DFT results

* monoclinic NpO$_2$(SO$_4$) [P2$_1$/c]: r2SCAN+U net moment 0.12 μB/atom
* anhydrite III (CaSO$_4$) [P6$_2$22]: r2SCAN meta-GGA shear modulus 37 GPa, Young's modulus 94 GPa; vs experiment: CaSO4 (anhydrite, Cmcm): shear modulus 29.1 GPa (isotropic polycrystalline average), Young's modulus 79 GPa
* Mn₂YBC [Cm]: r2SCAN meta-GGA net moment 0.21 μB/atom
* monoclinic ordered Ta$_{0.5}$Nb$_{0.5}$O$_2$ [P2/c]: r2SCAN meta-GGA field gradient Vzz (Ta) 18.3 ×10²¹ V/m², field gradient's asymmetry (Ta) 0.32, quadrupole coupling size (Ta) 1399 MHz, highest NQR line (Ta) 297 MHz, field gradient Vzz (Nb) -8.47 ×10²¹ V/m², field gradient's asymmetry (Nb) 0.13